First-principles data

- Ba1 Ge1 Se4 Zn1 (Ama2): r²SCAN+rVV10 average phonon frequency of the Ba atoms 82 cm^-1, average phonon frequency of the Zn atoms 141 cm^-1, average phonon frequency of the Ge atoms 205 cm^-1, average phonon frequency of the Se atoms 139 cm^-1
- B1 C1 Cl2 N1 Sr3 (Pnma): r²SCAN average phonon frequency of the Sr atoms 123 cm^-1, average phonon frequency of the B atoms 730 cm^-1, average phonon frequency of the C atoms 515 cm^-1, average phonon frequency of the N atoms 456 cm^-1, average phonon frequency of the Cl atoms 150 cm^-1
- Li1 Pd1 (P-6m2): r²SCAN average phonon frequency of the Li atoms 338 cm^-1, average phonon frequency of the Pd atoms 124 cm^-1
- Ba(SCN)Cl·H₂O (Pnma): r²SCAN+rVV10 average phonon frequency of the Ba atoms 89 cm^-1, average phonon frequency of the C atoms 751 cm^-1, average phonon frequency of the O atoms 347 cm^-1, average phonon frequency of the N atoms 542 cm^-1, average phonon frequency of the H atoms 1611 cm^-1, average phonon frequency of the S atoms 229 cm^-1
- Ca1 N2 Si1 (Pbca): r²SCAN average phonon frequency of the Ca atoms 210 cm^-1, average phonon frequency of the Si atoms 525 cm^-1, average phonon frequency of the N atoms 570 cm^-1
- Ga1 La3 Mn1 S7 (P6₃): r²SCAN average phonon frequency of the La atoms 104 cm^-1, average phonon frequency of the Mn atoms 142 cm^-1, average phonon frequency of the Ga atoms 186 cm^-1, average phonon frequency of the S atoms 226 cm^-1